Simulation summary

At the r2SCAN+rVV10 level, Rb3ScPa2Te6 (space group C2/m) shows a magnetic moment of 0.00 μB per formula unit.